Compound, Space group, Functional, Result
PuOCl, R-3m, r2SCAN+rVV10, n-type DOS effective mass 13 m_e; conduction band effective density of states N_c at 300 K 1.2e+21 cm^-3; energy separation to the next conduction band of the same spin 0.20 eV; effective hole mass 21 m_e; m_dh* 28 m_e; effective density of states at the valence band edge at 300 K 3.7e+21 cm^-3
UInSr2S6, R3, r2SCAN+rVV10, n-type DOS effective mass 6.0 m_e; conduction band effective density of states N_c at 300 K 3.7e+20 cm^-3; energy separation to the next conduction band of the same spin 0.13 eV; m_dh* 28 m_e; effective density of states at the valence band edge at 300 K 3.7e+21 cm^-3; splitting between the top valence band and the next same-spin band 0.50 eV
URbI2Br8, P-1, r2SCAN+rVV10, n-type DOS effective mass 4.2 m_e; conduction band effective density of states N_c at 300 K 2.2e+20 cm^-3; energy separation to the next conduction band of the same spin 0.09 eV; effective hole mass 8.3 m_e; m_dh* 11 m_e; effective density of states at the valence band edge at 300 K 8.6e+20 cm^-3
VAlAc2O6, C2/m, r2SCAN+U, n-type DOS effective mass 3.2 m_e; conduction band effective density of states N_c at 300 K 1.4e+20 cm^-3; energy separation to the next conduction band of the same spin 1.12 eV; effective hole mass 12 m_e; m_dh* 12 m_e; effective density of states at the valence band edge at 300 K 1e+21 cm^-3
barium copper niobate, C2/m, r2SCAN, n-type DOS effective mass 4.7 m_e; conduction band effective density of states N_c at 300 K 2.6e+20 cm^-3; energy separation to the next conduction band of the same spin 1.45 eV; effective hole mass 1.5 m_e; m_dh* 4.5 m_e; effective density of states at the valence band edge at 300 K 2.4e+20 cm^-3
GaInZn3O6, Cm, r2SCAN, n-type DOS effective mass 0.23 m_e; conduction band effective density of states N_c at 300 K 2.7e+18 cm^-3; spacing of the two lowest CBs 1.43 eV; effective hole mass 8.7 m_e; m_dh* 9.4 m_e; effective density of states at the valence band edge at 300 K 7.3e+20 cm^-3
Mg3CuK4F12, Im-3m, r2SCAN, n-type DOS effective mass 13 m_e; conduction band effective density of states N_c at 300 K 1.2e+21 cm^-3; energy separation to the next conduction band of the same spin 4.19 eV; energy separation to the opposite-spin conduction band minimum 4.17 eV; m_dh* 17 m_e; effective density of states at the valence band edge at 300 K 1.8e+21 cm^-3
C24H20N2O12, P-1, r2SCAN+rVV10, n-type DOS effective mass 4.0 m_e; conduction band effective density of states N_c at 300 K 2e+20 cm^-3; spacing of the two lowest CBs 0.90 eV; effective hole mass 9.4 m_e; m_dh* 8.3 m_e; effective density of states at the valence band edge at 300 K 6e+20 cm^-3
Tc2MgO8, P-3m1, r2SCAN+rVV10, n-type DOS effective mass 11 m_e; conduction band effective density of states N_c at 300 K 8.7e+20 cm^-3; spacing of the two lowest CBs 0.00 eV; effective hole mass 5.5 m_e; m_dh* 18 m_e; effective density of states at the valence band edge at 300 K 1.9e+21 cm^-3
CsSrMnCl6, C2, r2SCAN+U+rVV10, n-type DOS effective mass 8.2 m_e; conduction band effective density of states N_c at 300 K 5.9e+20 cm^-3; energy separation to the next conduction band of the same spin 4.32 eV; energy separation to the opposite-spin conduction band minimum 2.55 eV; effective hole mass 23 m_e; m_dh* 12 m_e
AuGdLa2O6, P-1, r2SCAN, n-type DOS effective mass 2.3 m_e; conduction band effective density of states N_c at 300 K 8.8e+19 cm^-3; energy separation to the next conduction band of the same spin 0.22 eV; effective hole mass 1.9 m_e; m_dh* 1.8 m_e; effective density of states at the valence band edge at 300 K 6.1e+19 cm^-3
OsY4Cl4, C2/c, r2SCAN+rVV10, n-type DOS effective mass 6.1 m_e; conduction band effective density of states N_c at 300 K 3.8e+20 cm^-3; spacing of the two lowest CBs 0.00 eV; effective hole mass 1.9 m_e; m_dh* 4.8 m_e; effective density of states at the valence band edge at 300 K 2.6e+20 cm^-3
MnK2Br4Cl2, C2/m, r2SCAN+U+rVV10, n-type DOS effective mass 4.2 m_e; conduction band effective density of states N_c at 300 K 2.2e+20 cm^-3; energy separation to the next conduction band of the same spin 0.29 eV; effective hole mass 1.2 m_e; m_dh* 2.3 m_e; effective density of states at the valence band edge at 300 K 8.8e+19 cm^-3
C15H11NO2, P-1, r2SCAN+rVV10, n-type DOS effective mass 14 m_e; conduction band effective density of states N_c at 300 K 1.3e+21 cm^-3; spacing of the two lowest CBs 0.02 eV; effective hole mass 8.9 m_e; m_dh* 11 m_e; effective density of states at the valence band edge at 300 K 8.8e+20 cm^-3
AgLuO2, P6_3/mmc, r2SCAN, n-type DOS effective mass 0.59 m_e; conduction band effective density of states N_c at 300 K 1.1e+19 cm^-3; spacing of the two lowest CBs 1.23 eV; effective hole mass 2.1 m_e; m_dh* 7.5 m_e; effective density of states at the valence band edge at 300 K 5.2e+20 cm^-3
C6H12N2NiO6, P2_1, r2SCAN+U+rVV10, n-type DOS effective mass 18 m_e; conduction band effective density of states N_c at 300 K 2e+21 cm^-3; energy separation to the next conduction band of the same spin 0.00 eV; energy separation to the opposite-spin conduction band minimum 1.37 eV; effective hole mass 6.2 m_e; m_dh* 3.6 m_e
C16H28O2S2Si4, P-1, r2SCAN+rVV10, n-type DOS effective mass 12 m_e; conduction band effective density of states N_c at 300 K 1.1e+21 cm^-3; spacing of the two lowest CBs 0.07 eV; effective hole mass 10 m_e; m_dh* 8.1 m_e; effective density of states at the valence band edge at 300 K 5.8e+20 cm^-3
Bi3TlF10, Fm-3m, r2SCAN, n-type DOS effective mass 3.2 m_e; conduction band effective density of states N_c at 300 K 1.4e+20 cm^-3; spacing of the two lowest CBs 0.00 eV; effective hole mass 1.8 m_e; m_dh* 2.8 m_e; effective density of states at the valence band edge at 300 K 1.2e+20 cm^-3
C6H6S6, P2_1/c, r2SCAN+rVV10, n-type DOS effective mass 3.4 m_e; conduction band effective density of states N_c at 300 K 1.5e+20 cm^-3; spacing of the two lowest CBs 0.00 eV; effective hole mass 5.1 m_e; m_dh* 7.5 m_e; effective density of states at the valence band edge at 300 K 5.1e+20 cm^-3
AlHg2KSe4, I222, r2SCAN+rVV10, n-type DOS effective mass 0.25 m_e; conduction band effective density of states N_c at 300 K 3.1e+18 cm^-3; spacing of the two lowest CBs 2.81 eV; effective hole mass 1.3 m_e; m_dh* 1.2 m_e; effective density of states at the valence band edge at 300 K 3.4e+19 cm^-3
Zn3TeSe2, Cc, r2SCAN+rVV10, n-type DOS effective mass 0.12 m_e; conduction band effective density of states N_c at 300 K 1.1e+18 cm^-3; spacing of the two lowest CBs 0.80 eV; effective hole mass 0.58 m_e; m_dh* 0.98 m_e; effective density of states at the valence band edge at 300 K 2.4e+19 cm^-3
KErSe2O8, P-3, r2SCAN, n-type DOS effective mass 0.60 m_e; conduction band effective density of states N_c at 300 K 1.2e+19 cm^-3; spacing of the two lowest CBs 1.31 eV; effective hole mass 11 m_e; m_dh* 15 m_e; effective density of states at the valence band edge at 300 K 1.4e+21 cm^-3
TlRb2Br5, I4mm, r2SCAN+rVV10, n-type DOS effective mass 0.43 m_e; conduction band effective density of states N_c at 300 K 7e+18 cm^-3; spacing of the two lowest CBs 2.98 eV; effective hole mass 1.5 m_e; m_dh* 5.6 m_e; effective density of states at the valence band edge at 300 K 3.3e+20 cm^-3
VGa2AgO6, C2/c, r2SCAN, n-type DOS effective mass 3.4 m_e; conduction band effective density of states N_c at 300 K 1.6e+20 cm^-3; spacing of the two lowest CBs 0.05 eV; effective hole mass 11 m_e; m_dh* 14 m_e; effective density of states at the valence band edge at 300 K 1.4e+21 cm^-3
RuTiF6, R-3, r2SCAN+U, n-type DOS effective mass 8.2 m_e; conduction band effective density of states N_c at 300 K 5.9e+20 cm^-3; spacing of the two lowest CBs 0.00 eV; effective hole mass 6.6 m_e; m_dh* 16 m_e; effective density of states at the valence band edge at 300 K 1.6e+21 cm^-3
C6H16N4O6, P2_1/c, r2SCAN+rVV10, n-type DOS effective mass 20 m_e; conduction band effective density of states N_c at 300 K 2.2e+21 cm^-3; spacing of the two lowest CBs 0.00 eV; m_dh* 31 m_e; effective density of states at the valence band edge at 300 K 4.4e+21 cm^-3; splitting of the top two valence bands 0.00 eV
C6H7N3O, C2/c, r2SCAN+rVV10, n-type DOS effective mass 9.9 m_e; conduction band effective density of states N_c at 300 K 7.8e+20 cm^-3; spacing of the two lowest CBs 0.00 eV; effective hole mass 26 m_e; m_dh* 21 m_e; effective density of states at the valence band edge at 300 K 2.4e+21 cm^-3
C8H12N6NiO2S2, P2_1/c, r2SCAN+rVV10, n-type DOS effective mass 20 m_e; conduction band effective density of states N_c at 300 K 2.2e+21 cm^-3; energy separation to the next conduction band of the same spin 0.13 eV; effective hole mass 3.5 m_e; hole effective mass parallel to the layers 3.0 m_e; m_dh* 4.6 m_e
BaMn2AsP, I4mm, r2SCAN, n-type DOS effective mass 0.62 m_e; conduction band effective density of states N_c at 300 K 1.2e+19 cm^-3; energy separation to the next conduction band of the same spin 0.12 eV; effective hole mass 1.1 m_e; m_dh* 1.9 m_e; effective density of states at the valence band edge at 300 K 6.3e+19 cm^-3
PdAc4O7, C2/m, r2SCAN, n-type DOS effective mass 1.2 m_e; conduction band effective density of states N_c at 300 K 3.2e+19 cm^-3; spacing of the two lowest CBs 3.69 eV; effective hole mass 2.8 m_e; m_dh* 6.0 m_e; effective density of states at the valence band edge at 300 K 3.7e+20 cm^-3
(C4H8O2S2)(C4H6O4), P-1, r2SCAN+rVV10, n-type DOS effective mass 4.0 m_e; conduction band effective density of states N_c at 300 K 2e+20 cm^-3; spacing of the two lowest CBs 0.41 eV; effective hole mass 9.8 m_e; m_dh* 14 m_e; effective density of states at the valence band edge at 300 K 1.3e+21 cm^-3
indium antimonate, P2_1/c, r2SCAN, n-type DOS effective mass 0.24 m_e; conduction band effective density of states N_c at 300 K 2.9e+18 cm^-3; spacing of the two lowest CBs 4.80 eV; effective hole mass 1.8 m_e; m_dh* 1.8 m_e; effective density of states at the valence band edge at 300 K 6e+19 cm^-3